First-principles data

Task: estimate the PBEsol result for tetragonal Sn3GeC2 (I-4m2).
Answer: unit cell volume 234.7 Å³ and number of formula units Z 2

Q: What does PBEsol give for Ge2TeS3 (C2)?
A: The cell volume is 314.8 Å³, the number of atoms in the cell is 12 and the volume per atom is 26.23 Å³.